Calculated properties

Crystal, Space group, Functional, Remark, Net magnetic moment per formula unit [μB]
Heusler Ag2DyIn, -, r2SCAN, 4f moments left out, 0.00
CoMnPd2, "Pmmm, no. 47", PBEsol, another spin order may be lower, 6.35
HfSiTe, P4/nmm, r2SCAN+rVV10, -, 0.00
Ni4Cu, I4/m, vdW-DF-cx, -, 2.06
Cu2GeMnSe4, "I-42m, no. 121", r2SCAN, -, 0.00
O5TaV, "Pnma, no. 62", r2SCAN, -, 0.00
orthorhombic Cu2GeMnS4, -, TASK, other calculations of this phase find no net moment, 5.00
As2CuMg2O8, "P-1, no. 2", MS-B86bl, other calculations of this phase find no net moment, 1.00
InLi3, "P6_3/mmc, no. 194", PBE, -, 0.00
TaSbO4, Pnna, r2SCAN, -, 0.00
AsCo2Ni9, "P4/mmm, no. 123", PBEsol, another spin order may be lower, 7.78
YbCuSb, P63/mmc, r2SCAN, -, 0.00
VMn3Ge2C2, P3m1, BEEF-vdW, another spin order may be lower, 5.78
hexagonal NbSi2, -, r2SCAN, -, 0.00
Bi2CoO5, "P2_1/c, no. 14", r2SCAN+U+rVV10, -, 0.00
Ba6Mg2MnMo2O18Th, "Immm, no. 71", r2SCAN, -, 0.00
S3SbTb, "Cmc2_1, no. 36", r2SCAN, 4f moments left out, 0.00
K2S2Te, "Cmc2_1, no. 36", r2SCAN+rVV10, -, 0.00
LaNaO4Ti, "I4mm, no. 107", HSE06, -, 0.00
TlNiZrF7, Cmcm, r2SCAN, another spin order may be lower, 2.0
orthorhombic FeLuO3, -, r2SCAN, -, 0.00
LiTcBr6, C2/m, r2SCAN+rVV10, -, 2.0
Li2Mn2Se6Ti, "P-31m, no. 162", r2SCAN+rVV10, another spin order may be lower, 8.00
Nb2TiVO8, Pmmm, AM05, another spin order may be lower, 1.85
C5Ni2Sc2W, "I4/mmm, no. 139", r2SCAN, -, 0.00
OsTaTe4, "Pmn2_1, no. 31", r2SCAN+rVV10, -, 0.00
BaFeF4, Cmc21, r2SCAN, -, 0.00
PtSb2Si, "Pbcn, no. 60", r2SCAN+rVV10, -, 0.00
Mn3Te4Ti2, "Cm, no. 8", r2SCAN, doubtful; another spin order may be lower, 8.72
IrMg2Ru3Si2, "P-4m2, no. 115", r2SCAN, -, 0.00
ErFeO3, "Pnma, no. 62", PBE+D3, in its own antiferromagnetic order; 4f moments left out, 0.00
Al2CoRh, "P4/mmm, no. 123", PBEsol, -, 0.18